Simulation summary

Q: What does r²SCAN+rVV10 give for amorphous Zr57Si26Hf17 oxide (remark: a learned potential made the glass)?
A: The specific mass is 5.38 g cm⁻³.

Q: What does r2SCAN give for Sn3GeO8 (P2, no. 3)?
A: The volumetric mass density is 6.89 g cm⁻³, the decomposition energy (negative if stable) is 43 meV/atom and the atomisation energy per atom is 4.80 eV per atom.